Computed values

4H-silicon carbide, defect pair of P incorporated on the C sublattice and P incorporated on the C sublattice by r²SCAN -> binding energy E_b (positive means attraction) for P_C[+1] + P_C[+1] ⇌ (P_C-P_C)[+2] -0.47 eV
K2NiF4-type calcium orthogermanate by r²SCAN -> main component V_zz of the EFG tensor at Ca -2.61 ×10²¹ V/m², Ca-site field-gradient asymmetry parameter 0.00, magnitude of e²qQ/h at the Ca site 2.58 MHz, max. NQR freq. (Ca) 0.553 MHz, main component V_zz of the EFG tensor at Ge -5.16 ×10²¹ V/m², Ge-site field-gradient asymmetry parameter 0.00